First-principles data

r²SCAN predicts that MoTa₂Ti₆ (P3̄) has a Ti 3d contribution to N(EF) in states per eV per Ti atom of 1.08, a Ta 5d contribution to N(EF) in states per eV per Ta atom of 0.46 and a Mo 4d contribution to N(EF) in states per eV per Mo atom of 0.26.
r²SCAN predicts that Pt₃Mg₂Sc₃ (P6₃/mcm) has a Sc 3d contribution to N(EF) in states per eV per Sc atom of 0.98 and a Pt 5d contribution to N(EF) in states per eV per Pt atom of 0.13.